First-principles data

| Formula | Symmetry | Case | Theory | Largest lasting moment of a d shell in the paramagnet [μB] | Largest instantaneous moment of a d shell [μB] |
|---|---|---|---|---|---|
| Li3CuF6 | No. 146 | at the lattice parameters of Li3AgF6 | PBEsol+DMFT | 1.800 | 1.847 |